{"compound": "AuSr2O2Cl", "space_group": "R-3m, rhombohedral", "method": "PBEsol", "cell volume (hexagonal axes) [Å³]": 389.0, "number of atoms in the cell": 18}
{"compound": "SnMgN2O8", "space_group": "C2/m, monoclinic", "method": "HSE06", "cell volume (Z = 2) [Å³]": 242.5}
{"compound": "YMg6Ca", "space_group": "P4/mmm, tetragonal", "method": "r2SCAN+SOC", "cell volume (Z = 1) [Å³]": 209.5}
{"compound": "Ga2InN2As", "space_group": "Imm2, orthorhombic", "method": "vdW-DF-cx", "cell volume [Å³]": 197.6, "number of formula units Z": 2}
{"compound": "CoTaSe5", "space_group": "Cmcm, orthorhombic", "method": "rVV10", "cell volume [Å³]": 607.1, "number of formula units Z": 4}
{"compound": "Sn3HgTe3Se", "space_group": "Amm2, orthorhombic", "method": "HSE06", "cell volume (16 atoms) [Å³]": 505.5}
{"compound": "CrLiGe2O6 pyroxene", "method": "revPBE+D3", "cell volume [Å³]": 436.8, "number of formula units Z": 4}
{"compound": "PbSnAs2", "space_group": "R3m", "method": "PBE+D3(BJ)", "cell volume (hexagonal axes) [Å³]": 404.1, "number of atoms in the cell": 12}
{"compound": "cubic LaAlO3", "space_group": "Pm-3m", "method": "PBEsol+D3", "cell volume (5 atoms) [Å³]": 53.34}
{"compound": "TiPtGe", "space_group": "P-6m2", "method": "PBEsol", "cell volume (Z = 1) [Å³]": 45.21}
{"compound": "AlBiSr2O6", "space_group": "R-3, rhombohedral", "method": "r2SCAN", "cell volume (hexagonal axes, Z = 3) [Å³]": 375.9, "volume per atom [Å³]": 12.53}
{"compound": "hafnium monocarbide", "space_group": "P6_3mc, hexagonal", "method": "revTPSS", "cell volume (Z = 4) [Å³]": 113.8, "volume per atom [Å³]": 14.23}
{"compound": "IrRuO4", "space_group": "Cmmm, orthorhombic", "method": "rSCAN", "cell volume [Å³]": 126.7, "number of formula units Z": 2, "volume per atom [Å³]": 10.56}
{"compound": "B3 zinc(II) oxide", "method": "vdW-DF-cx", "cell volume [Å³]": 96.54, "number of atoms in the cell": 8, "volume per atom [Å³]": 12.07}
{"compound": "Ni8CoFe2Pd", "space_group": "P4/mmm, tetragonal", "method": "PBE", "cell volume (12 atoms) [Å³]": 137.5}
{"compound": "InPt4La2Sb3", "space_group": "P-4m2, tetragonal", "method": "r2SCAN", "cell volume [Å³]": 227.2, "number of formula units Z": 1}
{"compound": "Cr3Si-type AlMo3", "method": "OFR2", "cell volume [Å³]": 119.8, "number of atoms in the cell": 8}
{"compound": "In2SrP2", "space_group": "R-3m, rhombohedral", "method": "HSE06", "cell volume (hexagonal axes, 15 atoms) [Å³]": 395.0}
{"compound": "SnCa2BaO", "space_group": "P4/mmm, tetragonal", "method": "PBEsol", "cell volume (Z = 1) [Å³]": 126.8}
{"compound": "Al6Rh4TiTa", "space_group": "I4/mmm, tetragonal", "method": "HSE06", "cell volume [Å³]": 339.3, "number of formula units Z": 2}
{"compound": "AgCu4La", "space_group": "F-43m, cubic", "method": "r2SCAN", "cell volume (Z = 4) [Å³]": 382.1}
{"compound": "NbTiC2", "space_group": "P-6m2, hexagonal", "method": "r2SCAN+SOC", "cell volume [Å³]": 50.51, "number of formula units Z": 1}
{"compound": "AlBe71", "space_group": "P-62m, hexagonal", "method": "r2SCAN", "cell volume (72 atoms) [Å³]": 578.9}
{"compound": "WTa", "space_group": "Cmmm, orthorhombic", "method": "PET-MAD-S 1.6 (machine-learned potential)", "cell volume [Å³]": 67.42, "number of formula units Z": 2}